We ran MEAM (force field) on the (010) face of orthorhombic Ni12Co5Fe (Cmmm, #65) (10.5 Å film) and found that its surface energy per unit area is 1.88 J/m^2.